Simulation summary

Task: estimate the r2SCAN meta-GGA result for ZrFe4Ga [F-43m, cubic].
Answer: energy above hull 115 meV/atom, cohesive energy 4.66 eV/atom, states at Fermi level 0.92 per eV per atom, unenhanced Sommerfeld coefficient 12.96 mJ/(mol K²) and density 7.74 g/cm³

Task: estimate the r2SCAN meta-GGA result for Sc4NiZn [F-43m, cubic].
Answer: energy above hull 7 meV/atom, cohesive energy 4.02 eV/atom, states at Fermi level 1.02 per eV per atom, unenhanced Sommerfeld coefficient 14.40 mJ/(mol K²) and density 4.28 g/cm³

Task: estimate the r2SCAN meta-GGA result for VCr2Si6 [C222, orthorhombic].
Answer: energy above hull 25 meV/atom, cohesive energy 4.71 eV/atom, states at Fermi level 0.25 per eV per atom, unenhanced Sommerfeld coefficient 5.22 mJ/(mol K²) and density 5.01 g/cm³

Task: estimate the r2SCAN meta-GGA result for Ta2Nb5W [I4/mmm, tetragonal].
Answer: energy above hull 20 meV/atom, cohesive energy 7.01 eV/atom, states at Fermi level 1.18 per eV per atom, unenhanced Sommerfeld coefficient 22.24 mJ/(mol K²), density 11.85 g/cm³ and formation energy with spin-orbit coupling -0.008 eV/atom

Task: estimate the r2SCAN meta-GGA result for La3Ni [P2_1/m, monoclinic].
Answer: energy above hull 28 meV/atom, cohesive energy 4.25 eV/atom, states at Fermi level 1.11 per eV per atom, unenhanced Sommerfeld coefficient 10.52 mJ/(mol K²) and density 6.36 g/cm³

Q: What does r2SCAN meta-GGA give for Ba8MgAg2 [Cm, monoclinic]?
A: The energy above hull is 59 meV/atom, the cohesive energy is 2.21 eV/atom, the states at Fermi level is 0.85 per eV per atom, the unenhanced Sommerfeld coefficient is 22.1 mJ/(mol K²) and the density is 4.13 g/cm³.

Task: estimate the r2SCAN+rVV10 result for Hf4BTe5 [C2/m, monoclinic].
Answer: energy above hull 63 meV/atom, cohesive energy 5.44 eV/atom, states at Fermi level 0.32 per eV per atom, unenhanced Sommerfeld coefficient 7.5 mJ/(mol K²), density 9.11 g/cm³ and formation energy with spin-orbit coupling -0.880 eV/atom

Q: What does r2SCAN meta-GGA give for MoFeRh6 [P4/mmm]?
A: The energy above hull is 10 meV/atom, the cohesive energy is 5.56 eV/atom, the states at Fermi level is 0.65 per eV per atom, the unenhanced Sommerfeld coefficient is 12.24 mJ/(mol K²) and the density is 11.59 g/cm³.

Q: What does r2SCAN meta-GGA give for Cs3K2OsO6 [C2/m, monoclinic]?
A: The energy above hull is 12 meV/atom, the cohesive energy is 3.90 eV/atom, the states at Fermi level is 0.28 per eV per atom, the unenhanced Sommerfeld coefficient is 7.9 mJ/(mol K²), the density is 5.42 g/cm³ and the formation energy with spin-orbit coupling is -1.493 eV/atom.

Task: estimate the r2SCAN meta-GGA result for CaYAuSe3 [P2_1/m, monoclinic].
Answer: energy above hull 67 meV/atom, cohesive energy 4.51 eV/atom, states at Fermi level 0.009 per eV per atom, unenhanced Sommerfeld coefficient 0.12 mJ/(mol K²), density 6.32 g/cm³ and formation energy with spin-orbit coupling -1.643 eV/atom

Q: What does r2SCAN meta-GGA give for SrIn4Ga [Cmcm, orthorhombic]?
A: The energy above hull is 78 meV/atom, the cohesive energy is 2.65 eV/atom, the states at Fermi level is 0.42 per eV per atom, the unenhanced Sommerfeld coefficient is 5.94 mJ/(mol K²) and the density is 6.38 g/cm³.

Q: What does r2SCAN meta-GGA give for Y2IrPd3Ge4 [P-4m2, tetragonal]?
A: The energy above hull is 46 meV/atom, the cohesive energy is 5.11 eV/atom, the states at Fermi level is 0.49 per eV per atom, the unenhanced Sommerfeld coefficient is 11.5 mJ/(mol K²), the density is 9.02 g/cm³ and the formation energy with spin-orbit coupling is -0.791 eV/atom.

Q: What does r2SCAN meta-GGA give for Y2ScRh [Imm2, orthorhombic]?
A: The energy above hull is 81 meV/atom, the cohesive energy is 4.89 eV/atom, the states at Fermi level is 0.95 per eV per atom, the unenhanced Sommerfeld coefficient is 8.96 mJ/(mol K²) and the density is 5.53 g/cm³.

Task: estimate the r2SCAN meta-GGA result for Rb3Li2CuF9 [P-3m1, trigonal].
Answer: energy above hull 27 meV/atom, cohesive energy 3.68 eV/atom, states at Fermi level 0.68 per eV per atom, unenhanced Sommerfeld coefficient 24.0 mJ/(mol K²) and density 3.93 g/cm³

Q: What does r2SCAN+U give for Ba2V2O5 [P4/mmm, tetragonal]?
A: The energy above hull is 105 meV/atom, the states at Fermi level is 0.28 per eV per atom, the unenhanced Sommerfeld coefficient is 5.94 mJ/(mol K²) and the density is 5.88 g/cm³.

Task: estimate the r2SCAN meta-GGA result for Zr2NiAsP [P6_3/mmc, hexagonal].
Answer: energy above hull 0.0 meV/atom, cohesive energy 5.76 eV/atom, states at Fermi level 0.17 per eV per atom, unenhanced Sommerfeld coefficient 2.00 mJ/(mol K²) and density 6.89 g/cm³

Task: estimate the r2SCAN+rVV10 result for Ba2GaSnAs [P2_1/m, monoclinic].
Answer: energy above hull 38 meV/atom, cohesive energy 3.74 eV/atom, states at Fermi level 0.03 per eV per atom, unenhanced Sommerfeld coefficient 0.35 mJ/(mol K²), density 5.05 g/cm³ and formation energy with spin-orbit coupling -0.937 eV/atom

Q: What does r2SCAN meta-GGA give for TaMo9 [P2_1/m, monoclinic]?
A: The energy above hull is 3 meV/atom, the cohesive energy is 5.92 eV/atom, the states at Fermi level is 0.53 per eV per atom, the unenhanced Sommerfeld coefficient is 12.6 mJ/(mol K²), the density is 10.95 g/cm³ and the formation energy with spin-orbit coupling is -0.057 eV/atom.

Q: What does r2SCAN meta-GGA give for La3ZnIn [Cmcm, orthorhombic]?
A: The energy above hull is 49 meV/atom, the cohesive energy is 3.51 eV/atom, the states at Fermi level is 0.78 per eV per atom, the unenhanced Sommerfeld coefficient is 9.20 mJ/(mol K²) and the density is 6.40 g/cm³.

Task: estimate the r2SCAN meta-GGA result for Pd2ZrAl [P6_3/mmc, hexagonal].
Answer: energy above hull 0.0 meV/atom, cohesive energy 5.23 eV/atom, states at Fermi level 0.68 per eV per atom, unenhanced Sommerfeld coefficient 6.40 mJ/(mol K²) and density 8.05 g/cm³

Task: estimate the r2SCAN meta-GGA result for CoPt5P [P4/mmm, tetragonal].
Answer: energy above hull 0.0 meV/atom, cohesive energy 5.52 eV/atom, states at Fermi level 0.43 per eV per atom, unenhanced Sommerfeld coefficient 7.07 mJ/(mol K²), density 16.97 g/cm³ and formation energy with spin-orbit coupling -0.274 eV/atom

Q: What does r2SCAN meta-GGA give for SmPdZn [P-62m, hexagonal]?
A: The energy above hull is 9 meV/atom, the states at Fermi level is 0.66 per eV per atom, the unenhanced Sommerfeld coefficient is 4.65 mJ/(mol K²) and the density is 8.83 g/cm³.

Q: What does r2SCAN meta-GGA give for Pd6Zn2As [P42/mnm]?
A: The energy above hull is 67 meV/atom, the cohesive energy is 3.78 eV/atom, the states at Fermi level is 0.38 per eV per atom, the unenhanced Sommerfeld coefficient is 8.01 mJ/(mol K²) and the density is 10.67 g/cm³.

Q: What does r2SCAN meta-GGA give for Y3PdAl3 [C2/m, monoclinic]?
A: The energy above hull is 35 meV/atom, the cohesive energy is 4.52 eV/atom, the states at Fermi level is 0.66 per eV per atom, the unenhanced Sommerfeld coefficient is 10.99 mJ/(mol K²) and the density is 4.65 g/cm³.

Task: estimate the r2SCAN meta-GGA result for Hf6C2ON3 [C2/m, monoclinic].
Answer: energy above hull 63 meV/atom, cohesive energy 7.68 eV/atom, states at Fermi level 0.21 per eV per atom, unenhanced Sommerfeld coefficient 6.0 mJ/(mol K²), density 13.34 g/cm³ and formation energy with spin-orbit coupling -1.788 eV/atom

Q: What does r2SCAN meta-GGA give for Mg3Ir2Al7 [C2/c, monoclinic]?
A: The energy above hull is 54 meV/atom, the cohesive energy is 4.16 eV/atom, the states at Fermi level is 0.32 per eV per atom, the unenhanced Sommerfeld coefficient is 9.1 mJ/(mol K²), the density is 5.00 g/cm³ and the formation energy with spin-orbit coupling is -0.437 eV/atom.

Task: estimate the r2SCAN+rVV10 result for Bi9I2 [P21/m].
Answer: energy above hull 12 meV/atom, cohesive energy 2.46 eV/atom, states at Fermi level 0.26 per eV per atom, unenhanced Sommerfeld coefficient 6.7 mJ/(mol K²), density 8.69 g/cm³ and formation energy with spin-orbit coupling -0.112 eV/atom

Task: estimate the r2SCAN meta-GGA result for Sc2NbCu [P4/mmm, tetragonal].
Answer: energy above hull 114 meV/atom, cohesive energy 4.64 eV/atom, states at Fermi level 0.77 per eV per atom, unenhanced Sommerfeld coefficient 7.28 mJ/(mol K²) and density 5.48 g/cm³

Task: estimate the r2SCAN meta-GGA result for Cs3K2IrO6 [C2/m, monoclinic].
Answer: energy above hull 18 meV/atom, cohesive energy 3.62 eV/atom, states at Fermi level 0.50 per eV per atom, unenhanced Sommerfeld coefficient 14.2 mJ/(mol K²), density 5.43 g/cm³ and formation energy with spin-orbit coupling -1.307 eV/atom

Task: estimate the r2SCAN+rVV10 result for MgZrSb2 [Imm2].
Answer: energy above hull 62 meV/atom, cohesive energy 3.94 eV/atom, states at Fermi level 0.22 per eV per atom, unenhanced Sommerfeld coefficient 2.08 mJ/(mol K²), density 5.80 g/cm³ and formation energy with spin-orbit coupling -0.592 eV/atom

Task: estimate the r2SCAN meta-GGA result for Th2NiB10 [Pbam].
Answer: energy above hull 0.0 meV/atom, cohesive energy 6.67 eV/atom, states at Fermi level 0.27 per eV per atom, unenhanced Sommerfeld coefficient 8.3 mJ/(mol K²), density 7.94 g/cm³ and formation energy with spin-orbit coupling -0.630 eV/atom

Task: estimate the r2SCAN meta-GGA result for CoRu3 [P63/mmc].
Answer: energy above hull 128 meV/atom, cohesive energy 5.78 eV/atom, states at Fermi level 0.99 per eV per atom, unenhanced Sommerfeld coefficient 9.36 mJ/(mol K²) and density 11.77 g/cm³